* Ag₈Ga₂Al₃ in #12: r2SCAN meta-GGA electrons per atom (filled shells, Al 3p) 2.4, band centre from the Fermi level (filled shells, Al 3p) -4.05 eV